Computed values

orthorhombic SiS$_2$ (space group Ibam) | r2SCAN+D4 | unit cell volume (12 atoms): 295.2 Å³ | volume per atom: 24.60 Å³
RbZr4Cl5 (space group P21/m) | r2SCAN+rVV10 | volume of the unit cell: 500.2 Å³ | number of formula units Z: 2 | volume per atom: 25.01 Å³
SeOCl2 (space group P21/m) | rVV10 | unit cell volume: 190.6 Å³ | number of atoms in the cell: 8
CuSc$_4$MnSe$_8$ (space group R3m) | r2SCAN | unit cell volume (hexagonal axes, Z = 3): 1002 Å³